| Formula | Space group | Theory | Remark | Result |
|---|---|---|---|---|
| BaPbRhGe2 | I4mm | optB88-vdW | - | unit cell volume (Z = 2) 248.4 Å³ |
| PtNiSi3 | P3m1 | PET-OMat-S (machine-learned potential) | - | unit cell volume 73.74 Å³; number of formula units Z 1 |
| Lu2ZnSe4 | #164 | r²SCAN+rVV10 | - | unit cell volume (14 atoms) 356.0 Å³; volume per atom 25.43 Å³ |
| Cr3C | #62 | PET-OMat-S (machine-learned potential) | - | unit cell volume 155.3 Å³; number of atoms in the cell 16; volume per atom 9.709 Å³ |
| AgAl5 | P-3m1 | PET-OMat-S (machine-learned potential) | - | unit cell volume 99.65 Å³; number of atoms in the cell 6 |
| ordered ZnHf0.5Ti0.5N2 | #82 | DFT (r2SCAN) | - | unit cell volume 202.7 Å³; number of atoms in the cell 16; volume per atom 12.67 Å³ |
| PbHfO3 | P4mm | DFT (PBEsol) | - | unit cell volume 70.05 Å³; number of atoms in the cell 5; volume per atom 14.01 Å³ |
| Ag2HgGeS3Te | Cm | hybrid DFT (HSE06) | - | unit cell volume 404.4 Å³; number of formula units Z 2 |
| Bi2OS2 | #12 | DFT (PBEsol) | - | unit cell volume (Z = 4) 451.6 Å³; volume per atom 22.58 Å³ |
| Y5CSe4 | #87 | DFT (r2SCAN) | - | unit cell volume (20 atoms) 452.2 Å³ |
| pyrochlore La2Zr2O7 | - | PET-OMAD-S (machine-learned potential) | - | unit cell volume (Z = 8) 1275 Å³ |
| Hf3Sb | I-4 | DFT (r2SCAN) | - | unit cell volume (32 atoms) 710.7 Å³ |
| Ti3NbTl2C2 | P3m1 | r²SCAN+rVV10 | - | unit cell volume 122.2 Å³; number of atoms in the cell 8 |
| ScNi2Pt2Zn | Imm2 | PET-OMat-S (machine-learned potential) | - | unit cell volume 179.6 Å³; number of formula units Z 2 |
| MgCdPb2O4 | #25 | SevenNet-0+D3(BJ) (machine-learned potential) | doubtful: it relaxed to a cell whose proportions differ from the given one's by over 8% | unit cell volume 134.0 Å³; number of formula units Z 1; volume per atom 16.76 Å³ |
| ordered Cs0.5Rb0.5Li2As | #25 | DFT (r2SCAN) | - | unit cell volume (8 atoms) 208.9 Å³ |
| PtAgBi2 | P-3m1 | r²SCAN+SOC | - | unit cell volume 98.34 Å³; number of formula units Z 1 |
| Lu2BiO2 | #38 | r²SCAN+rVV10 | - | unit cell volume (10 atoms) 198.2 Å³; volume per atom 19.82 Å³ |
| BiTaS4 | #88 | r²SCAN+D3(BJ)-ATM | - | unit cell volume 567.9 Å³; number of formula units Z 4 |
| ZrNiP | #187 | DFT (r2SCAN) | - | unit cell volume (Z = 1) 44.19 Å³; volume per atom 14.73 Å³ |
| monoclinic wolframite ScNbO4 | - | DFT (PBE) | - | unit cell volume 142.7 Å³; number of formula units Z 2 |
| CuInOTe | P4/nmm | SevenNet-l3i5 (machine-learned potential) | - | unit cell volume (Z = 2) 146.7 Å³ |
| Al | #166 | DFT (r2SCAN) | - | unit cell volume (hexagonal axes, 36 atoms) 840.2 Å³; volume per atom 23.34 Å³ |
| ordered CdS0.25Se0.5Te0.25 | #160 | DFT (LDA) | - | unit cell volume (hexagonal axes) 538.3 Å³; number of atoms in the cell 24 |